Calculated properties

Mg3MoN4 [Pmn21] was studied in r²SCAN, where its Cv(50 K) equals 11.2 J/(mol K), its Cv(100 K) equals 44.0 J/(mol K), its Cv(200 K) equals 104.0 J/(mol K), its Cv(298 K) equals 140.0 J/(mol K), its Cv(600 K) equals 180.0 J/(mol K) and its Cv(1000 K) equals 192.0 J/(mol K).

EuGaSn [#194] was studied in r²SCAN, where its Cv(50 K) equals 36.9 J/(mol K), its Cv(100 K) equals 59.4 J/(mol K), its Cv(200 K) equals 70.2 J/(mol K), its Cv(298 K) equals 72.6 J/(mol K), its Cv(600 K) equals 74.4 J/(mol K) and its Cv(1000 K) equals 74.7 J/(mol K).

Al5C3N [#194] was studied in r²SCAN, where its Cv(50 K) equals 7.2 J/(mol K), its Cv(100 K) equals 36.9 J/(mol K), its Cv(200 K) equals 101.7 J/(mol K), its Cv(298 K) equals 145.8 J/(mol K), its Cv(600 K) equals 198.0 J/(mol K) and its Cv(1000 K) equals 214.2 J/(mol K).

Na2Cr2O7 [P-1] was studied in r²SCAN, where its Cv(50 K) equals 56 J/(mol K), its Cv(100 K) equals 112 J/(mol K), its Cv(200 K) equals 172 J/(mol K), its Cv(298 K) equals 204 J/(mol K), its Cv(600 K) equals 248 J/(mol K) and its Cv(1000 K) equals 263 J/(mol K).

AlCuTe4Zn2 [#121] was studied in r2SCAN+rVV10, where its Cv(50 K) equals 78.4 J/(mol K), its Cv(100 K) equals 139.2 J/(mol K), its Cv(200 K) equals 179.2 J/(mol K), its Cv(298 K) equals 189.6 J/(mol K), its Cv(600 K) equals 196.8 J/(mol K) and its Cv(1000 K) equals 198.4 J/(mol K).

Within r²SCAN, aluminium molybdate (Al2Mo3O12) [#60] is found to have a Cv(50 K) of 48 J/(mol K), a Cv(100 K) of 126 J/(mol K), a Cv(200 K) of 238 J/(mol K), a Cv(298 K) of 299 J/(mol K), a Cv(600 K) of 377 J/(mol K) and a Cv(1000 K) of 405 J/(mol K).

Fe3Mn3Si2 [#160] was studied in r²SCAN, where its Cv(50 K) equals 26.4 J/(mol K), its Cv(100 K) equals 89.6 J/(mol K), its Cv(200 K) equals 156.0 J/(mol K), its Cv(298 K) equals 177.6 J/(mol K), its Cv(600 K) equals 193.6 J/(mol K) and its Cv(1000 K) equals 197.6 J/(mol K).

HoO6SbSr2 [#14] was studied in r²SCAN, where its Cv(50 K) equals 41 J/(mol K), its Cv(100 K) equals 100 J/(mol K), its Cv(200 K) equals 168 J/(mol K), its Cv(298 K) equals 202 J/(mol K), its Cv(600 K) equals 235 J/(mol K) and its Cv(1000 K) equals 244 J/(mol K).

Within r2SCAN+U, MnO5Se [#15] is found to have a Cv(50 K) of 14.0 J/(mol K), a Cv(100 K) of 45.5 J/(mol K), a Cv(200 K) of 94.5 J/(mol K), a Cv(298 K) of 123.2 J/(mol K), a Cv(600 K) of 156.8 J/(mol K) and a Cv(1000 K) of 168.0 J/(mol K).

Within r²SCAN, copper(II) selenate (CuSeO4) [#62] is found to have a Cv(50 K) of 21.0 J/(mol K), a Cv(100 K) of 51.0 J/(mol K), a Cv(200 K) of 88.8 J/(mol K), a Cv(298 K) of 110.4 J/(mol K), a Cv(600 K) of 135.6 J/(mol K) and a Cv(1000 K) of 144.0 J/(mol K).

Ba2S3Zn [#62] was studied in r2SCAN+rVV10, where its Cv(50 K) equals 49.2 J/(mol K), its Cv(100 K) equals 97.8 J/(mol K), its Cv(200 K) equals 132.0 J/(mol K), its Cv(298 K) equals 141.0 J/(mol K), its Cv(600 K) equals 147.6 J/(mol K) and its Cv(1000 K) equals 148.8 J/(mol K).

Within r2SCAN+rVV10, H3PO4 [P21/c] is found to have a Cv(50 K) of 20.0 J/(mol K), a Cv(100 K) of 40.0 J/(mol K), a Cv(200 K) of 69.6 J/(mol K), a Cv(298 K) of 94.4 J/(mol K), a Cv(600 K) of 140.8 J/(mol K) and a Cv(1000 K) of 165.6 J/(mol K). Measurements on it find a heat capacity of 25.35 cal/(mol K) (single crystal, 298.16 K, calorimetry).